{"formula": "ZnSe", "case": "-2% (001) biaxial strain", "xc": "Stillinger-Weber (force field)", "strain-induced change in total energy [meV atom⁻¹]": 5.246, "average in-plane stress (tensile positive) [GPa]": -1.893}